DFT results

In the lab, CaSiN2 (orthorhombic, Pbca) shows an optical gap of 4.16 eV (powder, diffuse reflection spectrum). evGW0 from r²SCAN predicts that CaSiN2 (calcium silicon nitride) in #33 has a least direct gap by evGW0 of 5.72 eV. evGW0 from PBE gives ZnBe(CN2)2 in #21 a least direct gap by evGW0 of 6.29 eV. evGW0 from PBE gives Na4InBr5 in I4/mmm a least direct gap by evGW0 of 2.60 eV. As measured, WSe2 (2H, P63/mmc) has a smallest direct gap of 1.73 eV. evGW0 from PBE predicts that WSe2 (tungsten diselenide) in #187 has a least direct gap by evGW0 of 2.08 eV.